Calculated properties

compound  space group  case  functional  remark  result
hexagonal RhBO3  #182  -  r²SCAN  -  D_calc 5.87 g/cm3; energy relative to the most stable decomposition products 87 meV/atom; atomisation energy per atom 5.70 eV per atom
orthorhombic Sr2LuIn3O8  #31  -  r²SCAN  -  highest hole effective mass in any crystal direction 13.59 m_0; vertical energy spacing from the valence band edge to the next band below 0.04 eV; minimum energy separation to the next conduction band for states near the CBM 1.18 eV; minimum splitting between the top two valence bands near the VBM 0.00 eV; energy separation between the CBM and the opposite-spin conduction band edge 0.00 eV; splitting between the spin-up and spin-down valence band maxima 0.00 eV
hexagonal LaCl3  P63/m  -4.5% biaxial strain in the (0001) plane  GGA-PBEsol  -  volume 24.4 A^3/atom
δ′-NbN  #194  under biaxial strain of +2% in the (0001) plane  GGA-PBE  without LO-TO splitting  highest phonon wavenumber at q = 0 (without LO–TO splitting) 623 cm-1